First-principles data

Rh3Ni (P63/mmc, no. 194) by PET-OMat-S (machine-learned potential) → Voigt–Reuss–Hill shear modulus 86.07 GPa, Hill-averaged Young's modulus 229.0 GPa, elastic stiffness constant C11 363.3 GPa, elastic stiffness constant C12 153.0 GPa, elastic stiffness constant C13 151.7 GPa, elastic stiffness constant C33 382.1 GPa
MoW6Al (P4/mmm, no. 123) by MACE-MPA-0 (machine-learned potential) → Voigt–Reuss–Hill shear modulus 101.2 GPa, Hill-averaged Young's modulus 272.7 GPa, elastic stiffness constant C11 446.2 GPa, elastic stiffness constant C12 223.7 GPa, elastic stiffness constant C13 231.1 GPa, elastic stiffness constant C33 423.6 GPa
SrFeOsO6 (P312, no. 149) by SevenNet-l3i5 (machine-learned potential) → Voigt–Reuss–Hill shear modulus 33.61 GPa, Hill-averaged Young's modulus 88.47 GPa, maximum zone-centre vibrational frequency of the computational cell 736.2 cm-1, SrOs2O6–SrFe2O6 mixing energy (P-31m endmembers as reference) -216.2 meV per atom, VRH Poisson's ratio 0.316, longitudinal sound velocity vl (polycrystalline) 4.715 km s⁻¹
TiAs2O6Cl2 (P-3) by SevenNet-0+D3(BJ) (machine-learned potential) → Voigt–Reuss–Hill shear modulus 12.55 GPa, Hill-averaged Young's modulus 28.62 GPa, elastic stiffness constant C11 51.27 GPa, elastic stiffness constant C12 1.12 GPa, elastic stiffness constant C13 5.03 GPa, elastic stiffness constant C33 13.66 GPa
Pb2Mg2S3Se (R-3m, no. 166) by PET-OMAD-S (machine-learned potential) → Voigt–Reuss–Hill shear modulus 34.51 GPa, Hill-averaged Young's modulus 87.38 GPa, elastic stiffness constant C11 96.65 GPa, elastic stiffness constant C12 38.94 GPa, elastic stiffness constant C13 44.47 GPa, elastic stiffness constant C33 113.8 GPa
ScZrP2 (P4/mmm, no. 123) by SevenNet-0 (machine-learned potential) → Voigt–Reuss–Hill shear modulus 51.48 GPa, Hill-averaged Young's modulus 135.4 GPa, elastic stiffness constant C11 187.9 GPa, elastic stiffness constant C12 127.4 GPa, elastic stiffness constant C13 54.03 GPa, elastic stiffness constant C33 253.2 GPa
Fe3Ir5CoNi (Pm) by PET-OMat-S (machine-learned potential) → Voigt–Reuss–Hill shear modulus 124.5 GPa, Hill-averaged Young's modulus 306.2 GPa, VRH Poisson's ratio 0.230, longitudinal sound velocity vl (polycrystalline) 4.709 km s⁻¹, transverse wave speed cT in a polycrystalline solid 2.789 km s⁻¹, elastic Debye temperature θD 391.9 K
Ti2CoIr3 (R-3m, no. 166) by MACE-MPA-0 (machine-learned potential) → Voigt–Reuss–Hill shear modulus 81.66 GPa, Hill-averaged Young's modulus 219.1 GPa, maximum zone-centre vibrational frequency of the computational cell 347.6 cm-1, VRH Poisson's ratio 0.342, longitudinal sound velocity vl (polycrystalline) 5.002 km s⁻¹, transverse wave speed cT in a polycrystalline solid 2.454 km s⁻¹